First-principles data

crystal & symmetry & system & method & remark & result & measured \\
\hline
SnH2F2 & Im-3m & - & r²SCAN+rVV10 & - & V/N 20.4 A^3/atom & - \\
spinel MnRh$_2$O$_4$ & - & - & r²SCAN+U & - & first-neighbor distance r(Rh–O) 2.05 Å; first-neighbor distance r(Mn–O) 2.06 Å & - \\
Mn3RuSb4 & P-3m1 & - & r²SCAN+rVV10 & - & V/N 20.8 A^3/atom & - \\
tetragonal AlScCu$_2$O$_2$Te$_2$ & P4mm, tetragonal & - & r2SCAN & - & frequency of the lowest Γ-point optical mode (negative values denote imaginary frequencies) -32.87 cm^-1 & - \\
tetragonal YOBr & P4/nmm, tetragonal & - & HSE06+D3 & - & electron band mass 0.67 m₀ & - \\
Na2YBiTe4 & P2/m & -1% biaxial strain in the (100) plane & PBEsol & - & frequency of the lowest Γ-point optical mode (negative values denote imaginary frequencies) 34.23 cm^-1; ε$_∞$ (isotropic average) 10.19; isotropically averaged refractive index n(λ → ∞) 3.193 & - \\
tetragonal ordered Sr$_{0.8}$Ca$_{0.2}$Te & I4/mmm, tetragonal & - & r2SCAN & - & reciprocal of the direction-averaged inverse hole effective mass 0.383 m₀ & - \\
tetragonal strontium bismuth oxide (Sr$_4$Bi$_2$O) & I4mm, tetragonal & interstitial N & the study of a defect (r²SCAN+rVV10, against HSE06's band edges) & - & defect formation energy at mid-gap under the most favorable growth conditions 2.10 eV; formation energy of the interstitial with the Fermi level at midgap, referenced to the pure element 1.07 eV & - \\
rhombohedral BaNi(SeO$_4$)$_2$ & R$\bar{3}$, rhombohedral & - & r²SCAN+U & - & band-gap shift per unit pressure 3.5 meV/GPa; calculated band gap volume deformation potential -0.18 eV; calculated direct band gap deformation potential ∂E$_g$,dir/∂ln V -0.56 eV; relative change in magnetic moment per unit volumetric strain, (dM/M)/(dV/V) -0.01; inverse volume compressibility 52.6 GPa & - \\
rhombohedral Pb$_3$CdS$_2$Se$_2$ & R3m, rhombohedral & - & SCAN+rVV10 & doubtful: it includes the strain energy of another functional's geometry & formation energy per atom -0.59 eV atom⁻¹ & - \\
orthorhombic vanadium boride (V$_3$B$_4$) & Immm, orthorhombic & - & LDA (VWN) & - & density of states within about 0.2 eV of the Fermi energy 0.417 states/eV per atom & - \\
SrIrGe3 & I4mm & - & r2SCAN & - & Fermi-level DOS including spin-orbit effects 0.33 per eV per atom & - \\
trigonal ordered HfS$_{1.25}$Te$_{0.75}$ & P3m1, trigonal & - & r²SCAN+rVV10 & - & frequency of the lowest Γ-point optical mode (negative values denote imaginary frequencies) 12.14 cm^-1 & - \\
trigonal Mg-Rh-Bi compound MgRhBi$_2$ & P$\bar{3}$m1, trigonal & - & r2SCAN & - & first-neighbor distance r(Mg–Rh) 2.77 Å; first-neighbor distance r(Rh–Bi) 2.82 Å & - \\
hexagonal Zr-Pt-Au-Al compound Zr$_2$PtAuAl$_2$ & P$\bar{6}$m2, hexagonal & - & r2SCAN & - & CIELAB lightness L* 78; a* (CIELAB colour) 0.00; CIELAB b* 0.00; C* (CIELAB color) 0.00 & - \\
rhombohedral Tl$_2$Mg(CO$_3$)$_2$ & R$\bar{3}$, rhombohedral & - & r²SCAN+rVV10 & - & average Bader volume per Tl atom 29.8 Å3; average Bader volume per Mg atom 4.6 Å3; average Bader volume per C atom 3.2 Å3; average Bader volume per O atom 14.2 Å3 & - \\
PdAl4Si & R-3m & - & r2SCAN & - & average interband ε₂ between 800 and 2500 nm 29 & - \\
RuGa2 & Fddd & +1% biaxial strain in the (001) plane & GW (G₀W₀@r²SCAN) & - & calculated bandgap energy 0.97 eV & unstrained RuGa2 (Fddd): band gap 0.42 eV \\
tetragonal calcium iridium aluminum silicide (CaIr$_2$AlSi) & P4/nmm, tetragonal & - & r2SCAN & - & plasma frequency ω$_p$ 4.27 eV; root-mean-square Fermi velocity 6.35 ×10⁵ m/s; product of resistivity and mean free path 17.7 ×10⁻¹⁶ Ω m²; minimum plasma energy ħω_p 4.20 eV; maximum plasma frequency 4.41 eV; ρλ product along the best axis 17.4 ×10⁻¹⁶ Ω m² & - \\
rhombohedral ordered In$_{0.8}$Ga$_{0.2}$P$_{0.6}$Sb$_{0.4}$ & R3m, rhombohedral & +1.6% equibiaxial strain in (11$\bar{2}$0) & SOGGA & - & energy difference ΔE with respect to the unstrained lattice 4.236 meV atom⁻¹; mean biaxial stress (tension positive) 1.529 GPa & - \\
tetragonal Ta-Cr-Ir compound TaCrIr$_2$ & P4/mmm, tetragonal & - & r2SCAN & - & Fermi-level DOS including spin-orbit effects 0.35 per eV per atom; E$_{coh}$ (SOC) 6.48 eV atom⁻¹ & - \\
tetragonal gallium chromium titanium oxide (GaCrTiO$_6$) & P4$_2$nm, tetragonal & - & r²SCAN+U shifted to the HSE06 gap & - & static index of refraction (electronic only) 3.00; high-frequency dielectric constant 8.98; n(589 nm) 3.31; Δn(λ → ∞) 0.088; Δn at 589 nm 0.530; direct-transition absorption onset at α = 1 × 10⁴ cm⁻¹ 1.38 eV & - \\
tetragonal samarium manganese silicide (SmMn$_2$Si$_2$) & I4/mmm, tetragonal & (103) facet, Mn termination above Si & r2SCAN & - & WF 3.82 eV & - \\
AgNpH2Cl8 & P-1 & - & r²SCAN+rVV10 & - & formation energy per atom -1.25 eV atom⁻¹ & - \\
tetragonal lanthanum copper antimonide (La$_5$Cu$_2$Sb) & I4/mcm, tetragonal & - & r2SCAN & - & Sb 5s PDOS per atom integrated over occupied states 1.5; band center ε_5s − E$_F$ of occupied Sb states -9.39 eV; Sb 5p PDOS per atom integrated over occupied states 3.7; band center ε_5p − E$_F$ of occupied Sb states -2.69 eV & - \\
BaAl2VO6 & Cmc21 & - & r²SCAN+U & - & G 53 GPa; tensile modulus 137 GPa & - \\
Cu2AlInSe4 & I-4 & - & PBEsol & - & formation energy per atom -0.50 eV atom⁻¹ & - \\
Zn2MnSe3 & Cc & - & r2SCAN & - & total magnetic moment per atom 0.00 μ_B/atom & - \\
tetragonal rubidium thallium protactinium fluoride (RbTl$_2$PaF$_8$) & I$\bar{4}$m2, tetragonal & - & r2SCAN & - & effective mass of holes in the a–b plane 2.6 m₀ & - \\
orthorhombic Ag$_2$GeTe$_3$ & Cmc2$_1$, orthorhombic & - & SCAN & doubtful: it includes the strain energy of another functional's geometry & formation energy per atom -0.05 eV atom⁻¹ & - \\
tetragonal Rh-Au-Zn compound RhAu$_2$Zn$_4$ & I4/mmm, tetragonal & - & r2SCAN & - & Fermi-level DOS including spin-orbit effects 0.38 per eV per atom & - \\
monoclinic barium chromium oxide (Ba$_3$Cr$_2$O$_8$) & C2, monoclinic & - & r²SCAN+U & - & formation energy per atom -2.69 eV atom⁻¹ & - \\